Computed values

When CsBe₂Br₃Cl₂ (space group C2) is calculated with r2SCAN+rVV10, the crystallographic density D_x is 3.52 g/cm³ and the crystal binding energy relative to isolated atoms is 3.57 eV/atom.